DFT results

## MoTe2 in P63/mmc
HSE06 with spin-orbit coupling where it matters, averaged at 300 K results
mean hole mass in HSE06: 1.23 mₑ